First-principles data

Crystal; Space group; System; Method; Remark; Result
CuAu2AgIn; P3m1; -; LDA (VWN); -; DOS near EF (about ±0.2 eV) 0.299 states/eV per atom
D019 WCo3; -; isolated Pd solute atom; r2SCAN meta-GGA; it replaces Co; "E_sol at the solubility limit 0.40 eV; solute-induced volume change 5.3 Å³ per solute atom"